First-principles data

Formula & Symmetry & Method & Result \\
\hline
Cu7Pd2Sn3 & P3m1, No. 156 & DFT-LDA & DOS within ~0.4 eV of EF 0.262 states/eV per atom \\
AuPd2Pt3 & C2/m, No. 12 & r²SCAN & mean Bader basin volume V_Bader of Pd 14.5 Å³; mean Bader basin volume V_Bader of Pt 15.8 Å³; mean Bader basin volume V_Bader of Au 16.5 Å³ \\